Calculated properties

According to r2SCAN+U, monoclinic La15Ni8O32 (Cm) has an E_form of -2.9 eV per atom. According to r2SCAN meta-GGA, orthorhombic AuGaZn4 (Imma) has a reflectivity at 450 nm of 77 %, a reflectivity at 550 nm of 76 %, a reflectivity at 633 nm of 75 % and a reflectivity at 650 nm of 75 %. According to r2SCAN+rVV10, Ca2ZnSbAs (P21/m) (at 300 K) has a phonon frequency at which cumulative κ_lat reaches 50% of the total of 38 cm^-1 and a phonon frequency at which cumulative κ_lat reaches 90% of the total of 103 cm^-1. According to r2SCAN+rVV10, monoclinic Br6K5Na (C2/m) has an E_form of -1.9 eV per atom. According to r2SCAN meta-GGA, hexagonal CuLaPt (P6_3/mmc) has an average Bader volume of La of 21.1 Å3, an average Bader volume of Pt of 27.1 Å3 and an average Bader volume of Cu of 16.4 Å3. According to r2SCAN+rVV10, Zr2I5Cl (Amm2) has an E_form of -1.3 eV per atom. At the r2SCAN+rVV10 level, cubic BeTe4Zn3 (P-43m) (300 K) shows a 50% thermal conductivity accumulation frequency at 100 nm grain size of 57 cm^-1 and a 90% thermal conductivity accumulation frequency at 100 nm grain size of 98 cm^-1. According to r2SCAN and PBEsol+U, tetragonal Cu2MnS4Si (I-42m) has an ε_s of 10.